DFT results

F-43m CdTe(110) on F-43m YPtSb(110); r2SCAN+rVV10 with HSE06 band edges; valence band offset (CdTe relative to YPtSb): -1.57 eV; conduction band offset (CdTe relative to YPtSb): -0.921 eV
zirconium trisulfide (001) [P2_1/m] on lanthanum oxysulfide (0001) [P-3m1]; r2SCAN+rVV10 with HSE06 band edges; valence band offset (ZrS3 relative to La2O2S): -1.02 eV; conduction band offset (ZrS3 relative to La2O2S): -3.13 eV
lead telluride (110) [Fm-3m] on beryllium silicon nitride (010) [Pna2_1]; r2SCAN+rVV10 with HSE06 band edges; valence band offset (PbTe relative to BeSiN2): 2.05 eV; conduction band offset (PbTe relative to BeSiN2): -4.06 eV
P21/c La2Si2O7(001) on Pnma GeS(100); r2SCAN+rVV10 with HSE06 band edges; valence band offset (La2Si2O7 relative to GeS): -2.49 eV; conduction band offset (La2Si2O7 relative to GeS): 2.77 eV
Mg3NF3(100) [Pm-3m] on gallium arsenide (100) [F-43m], fit 2; r2SCAN+rVV10 with HSE06 band edges; valence band offset (Mg3NF3 relative to GaAs): -2.55 eV; conduction band offset (Mg3NF3 relative to GaAs): 1.63 eV
gallium antimonide (110) [F-43m] on InGaSb2(112) [P-4m2] [zincblende (110)], fit 2; HSE (remark: not checked against measurements); valence band offset (GaSb relative to InGaSb2): -0.11 eV; conduction band offset (GaSb relative to InGaSb2): 0.42 eV
lead selenide (100) [Fm-3m] on yttrium indium oxide (10-10) [P6_3cm]; r2SCAN+rVV10 with HSE06 band edges; valence band offset (PbSe relative to YInO3): 2.70 eV; conduction band offset (PbSe relative to YInO3): -0.564 eV
aluminum arsenide (110) [F-43m] on SiGe(110) [F-43m]; r2SCAN+rVV10 with dielectric-dependent hybrid r2SCAN band edges (remark: not checked against measurements); valence band offset (AlAs relative to SiGe): -1.08 eV; conduction band offset (AlAs relative to SiGe): 0.15 eV
strontium sulfide (100) [Fm-3m] on AgCd2GaS4(100) [Pmn2_1]; r2SCAN+rVV10 with HSE06 band edges; valence band offset (SrS relative to AgCd2GaS4): -0.47 eV; conduction band offset (SrS relative to AgCd2GaS4): 0.72 eV
P4mm PbTiO3(100) on Amm2 BaTiO3(100); r2SCAN+rVV10 with HSE06 band edges; valence band offset (PbTiO3 relative to BaTiO3): 0.85 eV; conduction band offset (PbTiO3 relative to BaTiO3): 0.19 eV
tin selenide (010) [Cmcm] on potassium telluride (111) [Fm-3m]; r2SCAN+rVV10 with HSE06 band edges; valence band offset (SnSe relative to K2Te): 0.79 eV; conduction band offset (SnSe relative to K2Te): -1.51 eV
zinc selenide (110) [F-43m] on Si3Ge(112) [P-4m2] [diamond structure (110)]; r2SCAN+rVV10 (remark: not checked against measurements); valence band offset (ZnSe relative to Si3Ge): -1.10 eV; conduction band offset (ZnSe relative to Si3Ge): 0.22 eV
lithium sulfide (111) [Fm-3m] on lead titanate (100) [P4mm], fit 2; r2SCAN+rVV10 with HSE06 band edges; valence band offset (Li2S relative to PbTiO3): 0.216 eV; conduction band offset (Li2S relative to PbTiO3): 1.68 eV
boron nitride (0001) [P6_3/mmc] on SrGeTeO6(0001) [P312]; r2SCAN+rVV10 with HSE06 band edges; valence band offset (BN relative to SrGeTeO6): -0.932 eV; conduction band offset (BN relative to SrGeTeO6): -0.662 eV
vanadium pentoxide (001) [P2_1/m] on thallium bismuth sulfide (0001) [R-3m]; r2SCAN+rVV10 with HSE06 band edges; valence band offset (V2O5 relative to TlBiS2): -2.73 eV
I-42d AgInSe2(101) on I-42d AgInS2(101); r2SCAN+rVV10 (remark: not checked against measurements); valence band offset (AgInSe2 relative to AgInS2): 0.26 eV; conduction band offset (AgInSe2 relative to AgInS2): -0.19 eV
strontium fluoride (111) [Fm-3m] on silica(001) [P4_12_12]; r2SCAN+rVV10 with HSE06 band edges; valence band offset (SrF2 relative to SiO2): -0.647 eV; conduction band offset (SrF2 relative to SiO2): 0.869 eV
thulium nitride (100) [Fm-3m] on CaPdF6(12-32) [R-3]; r2SCAN+rVV10 with HSE06 band edges (remark: 4f levels left out); valence band offset (TmN relative to CaPdF6): 3.55 eV; conduction band offset (TmN relative to CaPdF6): 0.05 eV
P3121 BaZnO2(10-10) on P42/m La2Pd2O5(100); r2SCAN+rVV10 with HSE06 band edges; valence band offset (BaZnO2 relative to La2Pd2O5): -0.645 eV; conduction band offset (BaZnO2 relative to La2Pd2O5): 0.474 eV
zinc metatitanate (10-14) [R-3] on Ba2HfS4(001) [I4/mmm]; r2SCAN+rVV10 with HSE06 band edges; valence band offset (ZnTiO3 relative to Ba2HfS4): -2.02 eV; conduction band offset (ZnTiO3 relative to Ba2HfS4): 1.11 eV
Pnma Sr2Ge(010) on Pn-3m SiC2N4(111); r2SCAN+rVV10 with HSE06 band edges; valence band offset (Sr2Ge relative to SiC2N4): 3.43 eV; conduction band offset (Sr2Ge relative to SiC2N4): -1.35 eV
Y2MoO6(100) [C2/c] on Si3Ge(110) [P-4m2] [diamond structure (100)]; r2SCAN+rVV10 with HSE06 band edges; valence band offset (Y2MoO6 relative to Si3Ge): -2.63 eV; conduction band offset (Y2MoO6 relative to Si3Ge): -0.13 eV
I-42d AgInS2(110) on P-4m2 AlInP2(100) [zincblende (110)], fit 3; r2SCAN+rVV10 with dielectric-dependent hybrid r2SCAN band edges (remark: this method missed its lab check); valence band offset (AgInS2 relative to AlInP2): -0.37 eV; conduction band offset (AgInS2 relative to AlInP2): -0.98 eV
Fm-3m HfO2(111) on R-3m KLaO2(0001); r2SCAN+rVV10 with HSE06 band edges; valence band offset (HfO2 relative to KLaO2): -4.21 eV; conduction band offset (HfO2 relative to KLaO2): -3.91 eV
magnesium iodide (0001) [P-3m1] on Ag2BaSnS4(010) [I222], fit 2; r2SCAN+rVV10 with HSE06 band edges; valence band offset (MgI2 relative to Ag2BaSnS4): -1.28 eV; conduction band offset (MgI2 relative to Ag2BaSnS4): 1.53 eV
bismuth oxyselenide (101) [I4/mmm] on tin(IV) fluoride (001) [I4/mmm]; r2SCAN+rVV10 with HSE06 band edges; valence band offset (Bi2O2Se relative to SnF4): 5.20 eV
Cu2ZnSiTe4(001) [I-42m] on calcium selenide (100) [Fm-3m]; r2SCAN+rVV10 with HSE06 band edges; valence band offset (Cu2ZnSiTe4 relative to CaSe): 1.09 eV; conduction band offset (Cu2ZnSiTe4 relative to CaSe): -0.88 eV
titanium trisulfide (101) [P2_1/m] on AlGa3N4(010) [Cm] [wurtzite (11-20)]; r2SCAN+rVV10 with HSE06 band edges; valence band offset (TiS3 relative to AlGa3N4): 0.87 eV; conduction band offset (TiS3 relative to AlGa3N4): -1.78 eV
aluminum fluoride (01-12) [R-3c] on SrZn2P2(0001) [P-3m1]; r2SCAN+rVV10 with HSE06 band edges; valence band offset (AlF3 relative to SrZn2P2): -9.00 eV; conduction band offset (AlF3 relative to SrZn2P2): 0.30 eV
zinc silicon nitride (010) [Pna2_1] on Y3TaO7(010) [C222_1]; r2SCAN+rVV10 with HSE06 band edges; valence band offset (ZnSiN2 relative to Y3TaO7): 0.28 eV; conduction band offset (ZnSiN2 relative to Y3TaO7): 0.10 eV
magnesium antimonate (001) [P4_2/mnm] on magnesium bismuthate (100) [P4_2/mnm]; r2SCAN+rVV10 with HSE06 band edges; valence band offset (MgSb2O6 relative to Bi2MgO6): 0.182 eV; conduction band offset (MgSb2O6 relative to Bi2MgO6): 2.39 eV
Fm-3m SrS(100) on P-3m1 Cs2PtC2(10-10); r2SCAN+rVV10 with HSE06 band edges; valence band offset (SrS relative to Cs2PtC2): -3.02 eV; conduction band offset (SrS relative to Cs2PtC2): -1.11 eV